Simulation summary

r2SCAN+U run on VO₅As (space group #9), element: Mg finished: average binding energy of interstitial Mg = 5.25 eV atom⁻¹, average Mg intercalation voltage = 2.62 V, ΔV/V0 on Mg insertion = 2.9 %, moles of Mg atoms taken up per mole of host formula units = 1, energy above competing phases after full Mg insertion = 44 meV atom⁻¹